DFT results

| compound | symmetry | functional | elastic constant C44 [GPa] |
|---|---|---|---|
| YVS4 | I4_1/a, tetragonal | DFT (PBEsol) | 16.87 |